NbVW₂Ge₄Si₄ (Pmma) (superlattice, 2/2 stacking) was studied in GGA-PBE, where its mean separation ⟨d⟩ between niobium and its 10 closest neighbors equals 2.704 Å.